Calculated properties

r2SCAN predicts that Na2ZnSnS4 (space group I-42m) has a calculated density of 3.001 g/cm³, a ⟨d_NN⟩ of 2.458 Å, a length of lattice vector a of 5.476 Å, a lattice parameter c of 13.22 Å and a ⟨d_NN⟩ (Na site, 4-fold coordination) of 2.718 Å. r2SCAN gives Ta2PtC (space group P63/mmc) a calculated density of 16.68 g/cm³, a decomposition energy ΔE_d (compound minus competing phases) of 80 meV per atom, a cohesive energy of 7.97 eV/atom and a density of states at the Fermi level of 0.67 per eV per atom. r2SCAN gives Nb3O7 (space group I4/mmm) a calculated density of 4.64 g/cm³, a decomposition energy ΔE_d (compound minus competing phases) of 15 meV per atom, a cohesive energy of 6.77 eV/atom and a density of states at the Fermi level of 0.23 per eV per atom. r²SCAN+rVV10 predicts that Nb6MoRu (space group I4/mmm) has a calculated density of 9.23 g/cm³, a decomposition energy ΔE_d (compound minus competing phases) of -3 meV per atom, a cohesive energy of 6.79 eV/atom and a density of states at the Fermi level of 0.59 per eV per atom. r2SCAN gives K2Zn6O7 (space group P42/mnm) a calculated density of 4.98 g/cm³. r2SCAN predicts that YGa2Al (space group P-3m1) has a calculated density of 5.53 g/cm³, a decomposition energy ΔE_d (compound minus competing phases) of 78 meV per atom, a cohesive energy of 3.85 eV/atom and a density of states at the Fermi level of 0.42 per eV per atom. r2SCAN predicts that Ti3SnO8 (space group P2) has a calculated density of 5.07 g/cm³, a decomposition energy ΔE_d (compound minus competing phases) of 23 meV per atom and a cohesive energy of 6.28 eV/atom. r²SCAN+U predicts that Lu24Cu7WO48 (space group P1) has a calculated density of 9.44 g/cm³ and a decomposition energy ΔE_d (compound minus competing phases) of 100 meV per atom. r²SCAN+U predicts that CuCo2O4 (space group I41/amd) has a calculated density of 6.34 g/cm³. PBEsol gives UCo2Ge2 (space group I4/mmm) a calculated density of 11.01 g/cm³, a ⟨d_NN⟩ of 2.455 Å, a length of lattice vector a of 3.966 Å, a lattice parameter c of 9.614 Å and a ⟨d_NN⟩ (Co site, 4-fold coordination) of 2.304 Å. Measurements on it find a = 4.01, c = 9.878 Å (LT, ThCr2Si2 type). r2SCAN gives CrAgAl2 (space group P4mm) a calculated density of 5.74 g/cm³, a decomposition energy ΔE_d (compound minus competing phases) of 53 meV per atom, a cohesive energy of 3.50 eV/atom and a density of states at the Fermi level of 0.32 per eV per atom. r2SCAN gives ScIn3O3 (space group C2/m) a calculated density of 5.51 g/cm³, a decomposition energy ΔE_d (compound minus competing phases) of 237 meV per atom, a cohesive energy of 4.62 eV/atom and a density of states at the Fermi level of 0.19 per eV per atom.